Crystal, Symmetry, Case, Theory, Incompressibility [GPa]
cubic ScHfCoRu, F-43m, -, r2SCAN, 156
trigonal TaMo2N3, P-31m, -, PBEsol, 369
Sc2Ti2CSb2, I4/mmm, -, r2SCAN, 94
MgVB14, Imma, -, r2SCAN, 204
monoclinic ZnNbO3F, C2/m, -, r2SCAN, 137
monoclinic YCl4, C2/m, -, r²SCAN+rVV10, 9
rhombohedral Sr3LaAl8, R3m, -, r2SCAN, 56
cubic MgCu2Zn, Fm-3m, on the lattice of MgAg2Zn, PBEsol, 37
hexagonal KAgTe, P-6m2, -, LDA, 33
cubic Ni2TiAl, Fm-3m, -, r2SCAN, 181
orthorhombic Ba5In2Sb6, Pbam, -, r²SCAN+rVV10, 34
orthorhombic Zr2IrAu, Pmc21, -, PET-OMat-S (machine-learned potential), 144